DFT results

According to r2SCAN, trigonal Fe5Ge in P-3m1, trigonal has a Ge magnetic moment of -0.07 μ_B.
According to r2SCAN+rVV10, trigonal Cs2LaCeS4 in P-3m1, trigonal has a Ce magnetic moment of 1.00 μ_B.
At the r2SCAN+U level, monoclinic Cs2RbPuCl6 in P21/c, monoclinic shows a Pu magnetic moment of 4.71 μ_B.
According to r2SCAN, cubic Cu6FeSnS8 in F-43m, cubic has a Cu magnetic moment of -0.17 μ_B and a Fe magnetic moment of 3.33 μ_B.
At the r2SCAN+U+rVV10 level, orthorhombic CsRb2TiCl6 in Pmmn, orthorhombic shows a Ti magnetic moment of 0.83 μ_B.
At the r2SCAN+U+rVV10 level, Cs2MnI6 in Fm-3m shows a Mn magnetic moment of 4.15 μ_B and an I magnetic moment of -0.14 μ_B.
According to r2SCAN+U, BaAgCu2F8 in I-4 has an Ag magnetic moment of -0.31 μ_B.
At the r2SCAN+rVV10 level, monoclinic La4CuTe3 in P2/c, monoclinic shows a Cu magnetic moment of 0.05 μ_B.
At the r2SCAN+U+rVV10 level, trigonal NiCrCl6 in P-31m, trigonal shows a Ni magnetic moment of 1.41 μ_B, a Cr magnetic moment of 2.59 μ_B and a Cl magnetic moment of -0.04 μ_B.
At the r2SCAN level, orthorhombic Rb2CoRh2S4 in Fmmm, orthorhombic shows a Co magnetic moment of 1.33 μ_B, a Rh magnetic moment of 0.58 μ_B and a S magnetic moment of 0.07 μ_B.
At the r2SCAN level, cubic FeCoRuGe in F-43m, cubic shows a Fe magnetic moment of 3.14 μ_B, a Co magnetic moment of 1.54 μ_B and a Ru magnetic moment of 0.50 μ_B.
According to r2SCAN+U+rVV10, monoclinic CsCaTiCl6 in C2, monoclinic has a Ti magnetic moment of 0.84 μ_B.
At the r2SCAN+U level, Li3Fe3CrO8 in C2/m shows a Cr magnetic moment of -1.75 μ_B.
At the r2SCAN level, triclinic CuB2S4O16 in P-1, triclinic shows a Cu magnetic moment of 0.75 μ_B.
At the r2SCAN+rVV10 level, monoclinic K3CeNp2Te6 in C2/m, monoclinic shows a Ce magnetic moment of 1.04 μ_B and a Np magnetic moment of 3.85 μ_B.
At the r2SCAN+U level, Eu2CrSnO6 in Fm-3m shows a Eu magnetic moment of 6.51 μ_B and a Cr magnetic moment of 2.33 μ_B.
At the r2SCAN level, tetragonal KMnCuAs2 in I-4m2, tetragonal shows a Mn magnetic moment of 3.50 μ_B, a Cu magnetic moment of -0.13 μ_B and an As magnetic moment of -0.18 μ_B.
At the r2SCAN level, tetragonal NbPd5Al in P4/mmm, tetragonal shows a Nb magnetic moment of 0.24 μ_B.
According to r2SCAN, FePd2Zn in P4/mmm has a Fe magnetic moment of 3.34 μ_B and a Pd magnetic moment of 0.19 μ_B.
At the r2SCAN level, monoclinic Co2Ni2Ir5 in C2/m, monoclinic shows a Co magnetic moment of 2.07 μ_B and a Ni magnetic moment of 0.78 μ_B.
According to r2SCAN, hexagonal GdRh3Si2 in P6/mmm, hexagonal has a Gd magnetic moment of 7.08 μ_B and a Rh magnetic moment of -0.04 μ_B.
At the r2SCAN+rVV10 level, hexagonal CsCeSeS in P-6m2, hexagonal shows a Ce magnetic moment of 1.00 μ_B.
According to r2SCAN, monoclinic EuGe2O5 in C2/c, monoclinic has a Eu magnetic moment of 6.62 μ_B.
According to r2SCAN+U, triclinic MgCr2Sb2(PO4)4 in P-1, triclinic has a Cr magnetic moment of 3.09 μ_B.
At the r2SCAN+rVV10 level, monoclinic Tl3Mn2SbSe6 in C2/m, monoclinic shows a Mn magnetic moment of 4.15 μ_B.
According to r2SCAN, monoclinic KEuSiS4 in P21, monoclinic has a Eu magnetic moment of 6.35 μ_B.
According to r2SCAN+rVV10, orthorhombic PuCl4 in Cmmm, orthorhombic has a Pu magnetic moment of 3.88 μ_B.
According to r2SCAN+U, cubic Ni2AlO4 in Fd-3m, cubic has a Ni magnetic moment of 1.49 μ_B.
At the r2SCAN level, Pa3NpN7 in Cmcm shows a Np magnetic moment of 1.07 μ_B.
At the r2SCAN level, trigonal Cs2LiCuF6 in P-3m1, trigonal shows a Cu magnetic moment of 1.19 μ_B and a F magnetic moment of 0.13 μ_B.
According to r2SCAN, orthorhombic Zr12Co5Bi in Immm, orthorhombic has a Bi magnetic moment of -0.04 μ_B.
According to r2SCAN+rVV10, rhombohedral Rb2PbU3S8 in R3m, rhombohedral has a U magnetic moment of 1.90 μ_B.